Ho(SO<sub>4</sub>)F [Pnma, #62]
functional: hybrid DFT (HSE06)
remark: 4f levels left out
theoretical energy gap: 8.24 eV

MnTiVSe<sub>2</sub>S<sub>2</sub> [Cm, #8]
functional: DFT (r2SCAN)
first-neighbor distance r(Ti–S): 2.33 Å
first-neighbor distance r(V–S): 2.42 Å
first-neighbor distance r(Mn–S): 2.50 Å
first-neighbor distance r(Mn–Se): 2.61 Å
first-neighbor distance r(V–Se): 2.63 Å

RbAuS [Cmcm, #63], at T = 300 K
functional: r²SCAN+rVV10
frequency at 50% cumulative lattice thermal conductivity: 30 1/cm
frequency at 90% cumulative lattice thermal conductivity: 72 1/cm

CoRhSe<sub>4</sub> [P2/m, #10]
functional: r²SCAN+rVV10
K<sub>0</sub>: 68 GPa

ZnBe<sub>3</sub>Se<sub>4</sub> [P-43m, #215], electron carriers
functional: HSE06 + spin-orbit coupling
S at carrier concentration 1e+18 cm⁻³ and T = 900 K: -628 μV K⁻¹
S at carrier concentration 1e+19 cm⁻³ and T = 900 K: -431 μV K⁻¹
S at carrier concentration 1e+20 cm⁻³ and T = 900 K: -238 μV K⁻¹
S at carrier concentration 1e+21 cm⁻³ and T = 900 K: -86 μV K⁻¹

Ta3MoS7Se [R3m], neutral Se-on-Ta antisite (site 3 of 3), 36-atom cell
functional: rVV10
density of states within about 0.4 eV of the Fermi energy: 0.388 states/eV per atom

TiSi<sub>2</sub> contact on CdSe(0001)
functional: DFT (r2SCAN)
interface energy: 0.72 J/m²

alpha-Na<sub>2</sub>CuP<sub>2</sub>O<sub>7</sub>
functional: r²SCAN+U
mean Cu spin magnetic moment including the spin polarization it induces: 1 μ_B